Calculated properties

Ca7Bi3O2 [I4/mmm], +0.8% (001) biaxial strain / r²SCAN / density of states within about 0.4 eV of the Fermi energy 0.403 states/eV per atom / strain energy 0.723 meV/atom / average of the two in-plane principal stresses (tension taken as positive) 0.553 GPa
La5Pb3C [P6_3/mcm], P-on-C substitution (PC), sublattice concentration 1/4 / r²SCAN+SOC / density of states within about 0.4 eV of the Fermi energy 0.704 states/eV per atom
Sc4GaN3 [P6_3/mmc], W-on-Sc substitution (WSc) (3-fold site), W doping level: 3.12% / HSE / density of states within about 0.4 eV of the Fermi energy 0.154 states/eV per atom
Zr3Ti3Ge2Si [P31m], Sb substituting for Ge, 1 in 12 / r²SCAN / density of states within about 0.4 eV of the Fermi energy 0.627 states/eV per atom
NiPdAl [P4/nbm], 2 + 2 superlattice / HSE / density of states within about 0.4 eV of the Fermi energy 0.328 states/eV per atom
TaNb3AsP3 [Cm], Sb-on-P substitution (SbP) (site 5 of 6), sublattice concentration 1/12 / r²SCAN+SOC / density of states within about 0.4 eV of the Fermi energy 0.227 states/eV per atom
BaPd4O8 [R-3m] / HSE (remark: doubtful: a missing or small moment may come from starting with too little spin, or none) / density of states within about 0.4 eV of the Fermi energy 0.665 states/eV per atom
Cu3Ni3C2 [R32], (1+1) SL / r²SCAN (remark: doubtful: the average over energy may be far from the value at the Fermi level itself, and can even change the other way) / density of states within about 0.4 eV of the Fermi energy 0.346 states/eV per atom
ScV4Al8 [I4/mmm], neutral missing Al atom (Va_Al) (12-fold site), supercell size: 26 atoms / mTASK / density of states within about 0.4 eV of the Fermi energy 0.569 states/eV per atom
Ca3Al4Sn2 [P31m], neutral Ca antisite on the Sn site (CaSn), supercell size: 54 atoms / GGA-PBEsol / density of states within about 0.4 eV of the Fermi energy 0.371 states/eV per atom
Ag2Cu5Al5 [P3m1] / r²SCAN / density of states within about 0.4 eV of the Fermi energy 0.294 states/eV per atom
ScNi5Ga7 [C2], neutral missing Ga atom (VGa) (next to 7 Ga, 6 Ni and 1 Sc), supercell size: 26 atoms / OFR2 (remark: doubtful: the average over energy may be far from the value at the Fermi level itself, and can even change the other way) / density of states within about 0.4 eV of the Fermi energy 0.456 states/eV per atom
Mg4Ir2GeSi [P-6m2], Bi-on-Ge substitution (BiGe), sublattice concentration 1/4 / r²SCAN+SOC / density of states within about 0.4 eV of the Fermi energy 0.257 states/eV per atom
Sr2SnSi2 [P2/m] / GGA-PBEsol / density of states within about 0.4 eV of the Fermi energy 0.417 states/eV per atom / frequency of the highest optical mode at Γ in the computed cell 426.3 cm-1
Ta2MoMn [P4/mmm], vanadium-on-Ta substitution, sublattice concentration 1/16 / N12 / density of states within about 0.4 eV of the Fermi energy 0.664 states/eV per atom
Mg3Al [Fmmm] / PBEsol+SOC / density of states within about 0.4 eV of the Fermi energy 0.422 states/eV per atom
AgGe2Te3 [C2/m], ordered Immm structure / r²SCAN / density of states within about 0.4 eV of the Fermi energy 0.400 states/eV per atom
Au7Ag5 [C2/m], Zn-on-Ag substitution (ZnAg) (next to 5 Ag and 7 Au), sublattice concentration 1/15 / GGA-PBEsol (remark: doubtful) / density of states within about 0.4 eV of the Fermi energy 0.246 states/eV per atom
VTa2NbC4 [I-4m2], neutral missing Nb atom (Va_Nb), supercell size: 32 atoms / GGA-PBEsol / density of states within about 0.4 eV of the Fermi energy 0.364 states/eV per atom
MnFe3Ni12 [P4/mmm] / HSE / density of states within about 0.4 eV of the Fermi energy 0.171 states/eV per atom / spin polarization near EF 15.75 % / largest atomic spin magnetic moment 3.877 μ_B
TaPt6Pb [Amm2] / GGA-PBEsol / density of states within about 0.4 eV of the Fermi energy 0.525 states/eV per atom / energy relative to the P4/mmm ordering 16.95 meV/atom
WIr3 [Pm-3m] / DFT-LDA / density of states within about 0.4 eV of the Fermi energy 0.773 states/eV per atom
LaCrO4 [C2/c], constrained to the LaMoO4 lattice / r²SCAN / density of states within about 0.4 eV of the Fermi energy 0.269 states/eV per atom / spin polarization near EF 99.97 % / largest atomic spin magnetic moment 0.980 μ_B
Ti5N2 [P-1], neutral missing Ti atom (VTi) (site 2 of 3), supercell size: 28 atoms / MS-PBEl / density of states within about 0.4 eV of the Fermi energy 0.715 states/eV per atom